{"formula": "Ag2TeCl6", "sg": "R-3, #148", "case": "(11-20)-plane biaxial strain: -1%", "xc": "LC-ωPBE", "calculated smallest direct gap [eV]": 8.125}
{"formula": "AgHg2GaSe2S2", "sg": "P1, #1", "case": "cell parameters taken from AgHg2InSe2S2", "xc": "B1WC", "calculated smallest direct gap [eV]": 0.711}